DFT results

| Crystal | Space group | Case | Theory | Longest distance from Mg to its first shell of neighbours [Å] | Strain normal to the (001) plane [%] |
|---|---|---|---|---|---|
| magnesium sesquicarbide | Pnnm | under biaxial strain of +1% in the (001) plane | hybrid DFT (HSE06) | 2.496 | -0.766 |